Crystal  Symmetry  Theory  Result
Sr2TlInBr5Cl  P1, #1  MACE-MPA-0 (machine-learned potential)  volume of the unit cell (10 atoms) 395.2 Å³; volume per atom 39.52 Å³
KNaSn2Br6  R3, #146  r2SCAN+rVV10  volume of the unit cell (hexagonal axes, 30 atoms) 1040 Å³
CsCl-type LaIn  Pm-3m, #221  r2SCAN  volume of the unit cell 61.94 Å³; number of atoms in the cell 2
C12H32N2O9  C2, #5  SevenNet-0+D3(BJ) (machine-learned potential)  volume of the unit cell 846.7 Å³; number of formula units Z 2
Mg2Pb3Se5  I4/mmm, #139  PET-OMat-S (machine-learned potential)  volume of the unit cell 537.6 Å³; number of atoms in the cell 20
PdPt3Si4  Pm  revPBE  volume of the unit cell 124.2 Å³; number of formula units Z 1; volume per atom 15.52 Å³
L12 Ni3Mn  Pm-3m  PBEsol  volume of the unit cell 43.03 Å³; number of formula units Z 1
wurtzite AlN  -  SCAN  volume of the unit cell (Z = 2) 41.42 Å³
NbW  P4/nmm, #129  r2SCAN  volume of the unit cell (8 atoms) 134.2 Å³; volume per atom 16.77 Å³
ordered ZnP0.5Sb1.5  Cmc21, #36  r2SCAN  volume of the unit cell 657.2 Å³; number of atoms in the cell 24; volume per atom 27.39 Å³
Ge7S3Se4  R3m, #160  PET-OMAD-S (machine-learned potential)  volume of the unit cell (hexagonal axes) 879.1 Å³; number of formula units Z 3
CrCl2  Pnnm  optB88-vdW  volume of the unit cell (6 atoms) 133.5 Å³
Mg2AsPS6  R3, #146  HSE06+D3(BJ)  volume of the unit cell (hexagonal axes) 602.7 Å³; number of atoms in the cell 30
Cr2RuS5  P-1, #2  r2SCAN+rVV10  volume of the unit cell (Z = 2) 262.6 Å³
Ta2N  R-3m  LDA  volume of the unit cell (hexagonal axes, Z = 3) 115.9 Å³
CsSn2F5  I4/mmm, #139  r2SCAN  volume of the unit cell (Z = 2) 300.6 Å³